| crystal | space group | theory | result |
|---|---|---|---|
| LiBaF3 | Pm-3m | r2SCAN, harmonic | ratio of the lowest phonon gap's upper edge to its lower (1 if there is no gap) by r2SCAN 1; zero-point energy by r2SCAN 45.6 meV per atom; vibrational entropy at 298 K by r2SCAN 129.5 J/(mol K); frequency of the octahedra's tilt by r2SCAN (negative if imaginary) 99 cm⁻¹ |
| Ag₂PtF₆ | No. 148 | r2SCAN+rVV10 | isochoric heat capacity (50 K) 63.9 J/(mol K); isochoric heat capacity (100 K) 114.3 J/(mol K); isochoric heat capacity (200 K) 167.4 J/(mol K); isochoric heat capacity (298 K) 191.7 J/(mol K); isochoric heat capacity (600 K) 214.2 J/(mol K); isochoric heat capacity (1000 K) 220.5 J/(mol K) |
| KNaSe | No. 62 | r2SCAN+rVV10 | vibrational entropy (50 K) 15.0 J/(mol K); vibrational entropy (100 K) 45.6 J/(mol K); vibrational entropy (200 K) 90.0 J/(mol K); vibrational entropy (298 K) 118.5 J/(mol K); vibrational entropy (600 K) 169.8 J/(mol K); vibrational entropy (1000 K) 207.9 J/(mol K) |
| VPt9In2 | P4/mmm | r²SCAN | energy above hull 0.0 meV/atom; cohesive energy 5.54 eV/atom; states at Fermi level 0.66 per eV per atom; unenhanced Sommerfeld coefficient 18.7 mJ/(mol K²); density 17.97 g/cm³; formation energy with spin-orbit coupling -0.461 eV/atom |